Calculated properties

* hafnium zirconium oxide (HfZrO₄) (space group P2₁/c): Boltzmann equation in r2SCAN fractional contribution of intermode tunnelling to κ_ph at T = 300 K from the phonon Boltzmann equation in r2SCAN 2.87 %, max/min LTC anisotropy at 300 K (DFT-r2SCAN + BTE) 1.33, minimum over directions of the r2SCAN lattice thermal conductivity (LTC) at 300 K 12.9 W m⁻¹ K⁻¹, average phonon broadening relative to mode frequency at 300 K from the BTE with the r2SCAN functional 1.77 %, average lattice thermal conductivity at 300 K from the Boltzmann transport equation with r2SCAN 14.45 W m⁻¹ K⁻¹
* tetragonal magnesium hafnium nitride (MgHfN₂) (space group I4₁/amd): Boltzmann equation in r2SCAN+rVV10 fractional contribution of intermode tunnelling to κ_ph at T = 300 K from the phonon Boltzmann equation in r2SCAN 1.76 %, average phonon broadening relative to mode frequency at 300 K from the BTE with the r2SCAN functional 1.50 %, r²SCAN+rVV10 κ_l,avg at T = 300 K 17.1 W m⁻¹ K⁻¹